DFT-LDA run on cubic MgNY₃ (#221) finished: cell volume = 108.3 Å³, number of formula units Z = 1